Computed values

Calculations on Al1 Ga2 N3 (space group P3m1, no. 156) with MACE-MPA-0 (machine-learned potential) yield a volume of the unit cell (6 atoms) of 67.97 Å³ and a volume per atom of 11.33 Å³.

With r2SCAN, we obtain for Co8 Ir15 Zn9 (space group P3m1, no. 156) a conventional cell volume (32 atoms) of 426.6 Å³.